First-principles data

At the r2SCAN meta-GGA level, InNb5(010) surface (C2/m) shows a γ_surf of 1.9 J/m².
At the r2SCAN meta-GGA level, CuGa2Ti3 (Cmmm) shows a modulus of rigidity (G) of 66.3 GPa, a Young's modulus of 169 GPa, a Poisson ratio of 0.28, a theoretical density of 6.31 g/cm^3, a bulk modulus (K) of 126 GPa and an elastic anisotropy index Aᵁ of 1.5.
At the HSE06 hybrid DFT level, Cs3Pu2S6Zr (C2/m) shows a calculated E_gap of 0.0 eV.
According to r2SCAN meta-GGA, CuMg3Rh2Y3 (P-62m) (remark: metallic, and in good metals electrons carry most of the heat) has a K/G of 2.72, a longitudinal sound velocity vL of 4.63 km/s, a transverse speed of sound of 2.30 km/s, a Debye sound velocity vD of 2.58 km/s, a ΘD of 280 K and a minimum lattice thermal conductivity of 0.68 W/(m K).
Measurements on MoSi2 (I4/mmm) find a bulk modulus of 191.8 GPa (tetragonal, about 95% dense, 5.991 g/cc). According to optB88-vdW, α-MoSi2 (I4/mmm) has a bulk modulus K of 194 GPa.
According to r2SCAN+U, Ca5Cr3O13 (P1) has an elastic stiffness constant C44 of 34.0 GPa, an elastic stiffness constant C55 of 34.8 GPa, an elastic stiffness constant C66 of 29.8 GPa, an elastic stiffness constant C14 of -2.3 GPa, an elastic stiffness constant C15 of 0.1 GPa and an elastic stiffness constant C16 of 0.0 GPa.
At the r2SCAN with HSE06 band edges level, a N dopant on an O site in ILi2O6Sc (R3) (Wyckoff 9b, (x, y, z) = (0.01, 0.38, 0.45)) shows a (+/0) defect level above the top of the valence band of 1.65 eV, a (+/0) defect level below the bottom of the conduction band of 3.02 eV, a (0/-) defect level above the top of the valence band of 2.77 eV and a (0/-) defect level below the bottom of the conduction band of 1.90 eV.
At the r2SCAN meta-GGA level, Sr3Au8In3 (C2/m) shows an elastic stiffness constant C46 of 3.9 GPa.